Computed values

r²SCAN gives Y2PdSn3 (Cm) a mean Bader basin volume (Y) of 17.5 Å³, a mean Bader basin volume (Pd) of 24.4 Å³ and a mean Bader basin volume (Sn) of 28.6 Å³. r²SCAN predicts that Pd2Ag (I4/mmm) has a mean Bader basin volume (Pd) of 15.7 Å³ and a mean Bader basin volume (Ag) of 15.4 Å³. r²SCAN predicts that Au10Ga2Bi (P-1) has a mean Bader basin volume (Au) of 20.0 Å³, a mean Bader basin volume (Ga) of 12.5 Å³ and a mean Bader basin volume (Bi) of 24.5 Å³. r2SCAN+rVV10 gives CsK2Cd2Cl7 (I4/mmm) a mean Bader basin volume (Cs) of 36.0 Å³, a mean Bader basin volume (K) of 23.0 Å³, a mean Bader basin volume (Cd) of 15.2 Å³ and a mean Bader basin volume (Cl) of 32.4 Å³.